DFT results

formula; symmetry; theory; minimum La–Ru interatomic distance [Å]; minimum Ru–In interatomic distance [Å]; nearest-neighbour In–In distance [Å]; minimum La–In interatomic distance [Å]
monoclinic La3Ru2In3; C2/m; DFT-r2SCAN; 2.57; 2.74; 3.34; 3.34